| formula | symmetry | system | theory | out-of-plane strain ε_⊥ for the (11-20) orientation [%] |
|---|---|---|---|---|
| hexagonal WC | P-6m2 | +1.5% biaxial strain in the (11-20) plane | DFT (r2SCAN) | -0.771 |